Calculated properties

r²SCAN+rVV10 run on a-SiPTiBOx (Si:P:Ti:B = 58:16:15:11) (remark: a learned potential made the glass; the cells have voids) finished: average Born dynamical charge of boron = 2.27 e, average Born dynamical charge of oxygen = -1.69 e, average Born dynamical charge of phosphorus = 3.64 e, average Born dynamical charge of silicon = 3.42 e, average Born dynamical charge of titanium = 4.06 e
DFT (r2SCAN) run on InY5Ge2 (I4/mcm) finished: Curie–Weiss θ = 13 K